At the r2SCAN level, RuMnTe$_4$ (No. 10) shows a mean surface energy of the equilibrium shape of 0.50 J/m², a share of the equilibrium shape on its main form of face of 34 %, a flatness of the equilibrium shape of 1.16, an elongation of the equilibrium shape of 1.1, a sphericity of the equilibrium shape of 0.92 and a formation energy of a 5 nm particle of -0.226 eV per atom.